First-principles data

1. zircon-type HfSiO$_{4}$, (100)-plane biaxial strain: +2%: WC energy relative to the unstrained cell 14.19 meV/atom, mean in-plane stress, positive in tension 10.25 GPa
2. Cu$_{4}$SiGeTe$_{6}$ (Cm, monoclinic), -2.4% biaxial strain parallel to (100), zero out-of-plane strain: MACE-MPA-0 (machine-learned potential) energy relative to the unstrained cell 11.27 meV/atom, mean in-plane stress, positive in tension -2.909 GPa